DFT results

Calculations on Sn4BNS2 [P-3m1] with DFT (PBEsol) yield a cell volume V of 145.3 Å³ and a number of formula units Z of 1.
With r²SCAN+rVV10, we obtain for LuHBr2 [P21/m] a cell volume V (8 atoms) of 175.5 Å³ and a volume per atom of 21.94 Å³.
With DFT (PBEsol), we obtain for NbW3O8 [Cmmm] a cell volume V of 269.5 Å³ and a number of atoms in the cell of 24.
Calculations on Mn4P2O9 [Pnma] with r2SCAN meta-GGA yield a cell volume V (60 atoms) of 769.3 Å³.
Calculations on La7O8Te2 [I4/mmm] with r²SCAN+D4 yield a cell volume V of 784.0 Å³, a number of formula units Z of 2 and a volume per atom of 23.06 Å³.
With r²SCAN+rVV10, we obtain for TlPb2BiSe4 [P4/mmm] a cell volume V (8 atoms) of 227.0 Å³.
With DFT (PBEsol), we obtain for NiGaP [F-43m] a cell volume V (Z = 4) of 165.8 Å³.
With DFT (PBEsol), we obtain for TaRhCu2Ni2 [Imm2] a cell volume V of 145.3 Å³ and a number of atoms in the cell of 12.